Simulation summary

CuMnV4O12 (#5) by r2SCAN+U → heat of formation -2.1 eV atom⁻¹
Cs2HgCl4 (#18) by r2SCAN+rVV10 → heat of formation -1.7 eV atom⁻¹